RuHBrCl₆ [#5]; r²SCAN+rVV10; mean electron mass: 9.80 m_e